We ran r2SCAN+rVV10 shifted to the HSE06 gap on C₁₂H₁₆N₂O₄S in C2, #5 and found that its refractive index at 589 nm (along c) is 1.58, its refractive index at 589 nm (along b) is 1.76 and its refractive index at 589 nm (perpendicular to the bc plane) is 1.82.
We ran r2SCAN shifted to the HSE06 gap on K₂O₆Pt₂Zn in C2/m, #12 and found that its refractive index at 589 nm (perpendicular to the ab plane) is 1.98, its refractive index at 589 nm (along a) is 2.30 and its refractive index at 589 nm (along b) is 2.30.
We ran r2SCAN+U shifted to the HSE06 gap on inverse trirutile Cr₂O₆Te and found that its refractive index at 589 nm (across c) is 2.10 and its refractive index at 589 nm (along c) is 2.27.
When NaCuPtO4 in Imma is calculated with r2SCAN shifted to the HSE06 gap, the refractive index at 589 nm (along a) is 2.94, the refractive index at 589 nm (along b) is 2.71 and the refractive index at 589 nm (along c) is 2.82.